{"formula": "cubic yttrium oxide", "sg": "Ia-3", "case": "As atom occupying an O lattice site", "xc": "HSE06", "remark": "further charges may be stable", "transition level above valence band (+3/+1) [eV]": 2.10, "transition level below conduction band (+3/+1) [eV]": 3.56, "transition level above valence band (+1/-1) [eV]": 3.45, "transition level below conduction band (+1/-1) [eV]": 2.20}
{"formula": "ScBr2Cl", "sg": "P1", "xc": "HSE06+D3(BJ)", "calculated band gap [eV]": 4.26}
{"formula": "Pt2Sb", "sg": "Cmc21", "xc": "r2SCAN", "permittivity at 633 nm (ε1)": -5.7, "permittivity at 633 nm (ε2)": 35}
{"formula": "Cs2SnTe3", "sg": "Pbca", "xc": "r2SCAN+rVV10", "formation energy [eV/atom]": -0.86}
{"formula": "non-crystalline Co62P24Si14", "xc": "r2SCAN", "remark": "a learned potential made the glass; this method failed its lab check", "vibrational thermal conductivity at 300 K [W/(m K)]": 0.77}
{"formula": "Ba4BiSbO", "sg": "I4mm", "case": "holes", "xc": "HSE06+SOC", "Seebeck coefficient at 600 K (doping 1e+18 per cm³) [μV/K]": 453, "Seebeck coefficient at 600 K (doping 1e+19 per cm³) [μV/K]": 261, "Seebeck coefficient at 600 K (doping 1e+20 per cm³) [μV/K]": 100, "Seebeck coefficient at 600 K (doping 1e+21 per cm³) [μV/K]": 44}
{"formula": "Cs3PaNp2S6", "sg": "C2/m", "case": "Np-237 Mossbauer data", "xc": "r2SCAN+rVV10", "isomer shift against NpAl2 (Np) [mm/s]": 23}
{"formula": "Na2AuBi", "sg": "Cmcm", "case": "conduction-band electrons", "xc": "r2SCAN+SOC", "remark": "The undoped crystal's own electrons and holes change the coefficient by 10 μV/K or more up to 10¹⁸ per cm³ at 300 K, up to 10¹⁹ at 600 K and up to 10²⁰ at 900 K, and the second set's often at heavier doping and lower temperature too. Those values hang on the gap, and on giving electrons and holes the same relaxation time. r2SCAN usually makes a gap too narrow. HSE06 gives these bands a gap of 0.39 eV", "Seebeck coefficient at 900 K (doping 1e+18 per cm³) [μV/K]": -7, "Seebeck coefficient at 900 K (doping 1e+19 per cm³) [μV/K]": -69, "Seebeck coefficient at 900 K (doping 1e+20 per cm³) [μV/K]": -190, "Seebeck coefficient at 900 K (doping 1e+21 per cm³) [μV/K]": -85}